r2SCAN meta-GGA gives tetragonal Cu2CoMnS4 (space group P-421m) a cell volume (Z = 2) of 289.6 Å³.
r2SCAN meta-GGA predicts that tetragonal Rh2GaAl (space group P4/mmm) has a cell volume of 53.40 Å³ and a number of formula units Z of 1.